Calculated properties

anisotropic Eliashberg theory in r2SCAN run on YCoAl2 [Cmcm] finished: superconducting temperature by anisotropic Eliashberg theory in r2SCAN, with any correction for spin-orbit coupling = 0.9 K